DFT results

CrTiO4(SO4) (P1, triclinic)
functional: r2SCAN
shear elastic modulus: 18.8 GPa
Young modulus: 47.6 GPa
Poisson's ratio: 0.27
ρ: 2.66 g cm⁻³
K: 33.9 GPa
universal anisotropy index A^U: 1.1

α-SnO (P4/nmm, tetragonal)
functional: HSEsol
calculated energy gap: 0.28 eV
measured: band gap = 0.7 eV (indirect, approximate)

Ba2ZnTcO6 (Fm-3m, cubic)
functional: r2SCAN
local magnetic moment on Tc: 0.59 μB

MnFeGe2 (P21)
functional: r2SCAN
E_f: 0.02 eV per atom

NiSi2P3 (Imm2, orthorhombic)
functional: HSE06
wavenumber of the lowest-lying optical phonon at the Brillouin zone centre (negative if imaginary): 140.3 1/cm

enargite-type Cu3PSe4, +1% uniaxial strain along [100]
functional: r2SCAN
strain energy: 0.455 meV/atom
uniaxial stress (+ tensile, − compressive): 0.795 GPa

film of cubic TiN (100) on cubic CrN (100)
functional: r2SCAN+rVV10
minimum distance across the interface d_min: 2.10 Å
dipole-induced potential shift at the interface: -0.642 eV

C12H14Br2N2PdS (P-1)
functional: r2SCAN+rVV10
mean atomic volume: 10.8 Å^3/atom